DFT (r2SCAN) predicts that a W_Bi center in Ag₂SnBiTe₄ (silver tin bismuth telluride) (P2/m) (1-in-4 replacement) (remark: doubtful: a missing or small moment may come from starting with too little spin, or none) has a ⟨dNN⟩ (dopant site, 6-fold coordination) of 2.764 Å and a change in cell volume per atom of -1.487 %.